Simulation summary

compound	symmetry	case	functional	result	experiment
Ga2O9Sr3Ta	P-3m1	-	DFT (r2SCAN)	formation energy from the elements -2.76 eV per atom	-
zinc-blende SZn	F-43m	-	DFT-PBE	c33 96.8 GPa; c44 46.0 GPa; c66 46.0 GPa	C44 44.3 GPa (zincblende, single crystal, 298 K)
KSnPS4	P21/c	In on Sn's site	hybrid DFT (HSE06)	trap level Et − Ev (+/-) 1.29 eV; trap depth Ec − Et (+/-) 1.27 eV	-
TaV5S2	Immm	-	DFT (r2SCAN)	formation energy from the elements -0.56 eV per atom	-
BaF8Sn2V	P-1	-	r2SCAN+U	effective electron mass at 8° to the ab-plane normal 0.36 mₑ; me* (8° from [1−10]) 1.6 mₑ; me* (13° from [110]) 2.5 mₑ	-
Ni4Sb4Ti3	I-42m	at 300 K	DFT (r2SCAN)	κph 11 W m⁻¹ K⁻¹; κL (isotopically pure) 11 W m⁻¹ K⁻¹; κ_lat (grain size 100 nm) 5.2 W m⁻¹ K⁻¹; lattice thermal diffusivity 5.4 mm²/s; volumetric specific heat at constant volume 2.09 MJ/(m³ K); heat-capacity-weighted anharmonic linewidth-to-frequency ratio in percent 0.51	-
Bi2CdO6Pb	R3	-	DFT (r2SCAN)	mean atomic volume 15.3 Å^3/atom	-
BaCaPt2Sn4	Amm2	-	DFT (r2SCAN)	reflectivity at 450 nm 46 %; reflectivity at 550 nm 46 %; reflectivity at 633 nm 46 %; reflectivity at 650 nm 46 %	-
GaInSSe	R3m	-	HSE06+D3	mean atomic volume 24.5 Å^3/atom	-
Bi2In4Sn3	C2/m	-	r2SCAN+rVV10	density of states at the Fermi level 0.48 per eV per atom	-
BeNa6O4	P6_3mc	-	DFT (r2SCAN)	me* in the ab plane 0.48 mₑ; electron effective mass along [001] 0.57 mₑ	-
Ge2Si	P4_2/ncm	-	r2SCAN, on the structure from r2SCANh	r2SCAN electronic dielectric constant ε∞ 13.17	-